First-principles data

orthorhombic Mg3Te2Se (Immm, #71) by vdW-DF-cx → unit-cell volume (12 atoms) 296.7 Å³
orthorhombic MgNiZn (Imma, #74) by DFT (PBEsol) → cell volume (12 atoms) 168.7 Å³
tetragonal AgInGeSe4 (I-4, #82) by DFT (r2SCAN) → unit cell volume (14 atoms) 373.8 Å³
SrZn2InGa (Imm2) by DFT (r2SCAN) → cell volume 218.6 Å³, number of atoms in the cell 10
SrGeSSe (P4/mmm) by hybrid DFT (HSE06) → unit cell volume 102.5 Å³, number of atoms in the cell 4
cubic PbGe (F-43m, #216) by DFT (PBE) → unit-cell volume 265.1 Å³, number of formula units Z 4, volume per atom 33.14 Å³
Zn2SeTe (I-42m) by DFT (r2SCAN) → unit cell volume 816.6 Å³, number of formula units Z 8
vacancy-ordered double perovskite rubidium hexabromoplatinate (Fm-3m, #225) by PET-OMat-S (machine-learned potential) → unit cell volume (36 atoms) 1240 Å³, volume per atom 34.45 Å³
rhombohedral NbSbCl (R3m, #160) by PBE+D3(BJ) → cell volume (hexagonal axes) 200.1 Å³, number of formula units Z 3
monoclinic lutetium tellurate (Lu2TeO6) (P2/c, #13) by DFT (r2SCAN) → conventional cell volume (36 atoms) 436.7 Å³
Sr2NCl (R-3m) by r²SCAN+rVV10 → volume of the conventional unit cell (hexagonal axes) 272.0 Å³, number of atoms in the cell 12
monoclinic Ca4Mg2SSe5 (C2/m, #12) by DFT (LDA) → conventional cell volume 547.6 Å³, number of atoms in the cell 24
orthorhombic LaZn2Al (Amm2, #38) by DFT (r2SCAN) → unit-cell volume 330.4 Å³, number of atoms in the cell 16
monoclinic ordered CdS0.75Se0.25 (C2/m, #12) by SevenNet-0 (machine-learned potential) → volume of the conventional unit cell (16 atoms) 345.6 Å³
rhombohedral NaZn4As3 (R-3m, #166) by optB86b-vdW → unit-cell volume (hexagonal axes, Z = 3) 490.3 Å³
Be4Zn2S3Se3 (P3m1) by r²SCAN+SOC → unit cell volume 210.8 Å³, number of formula units Z 1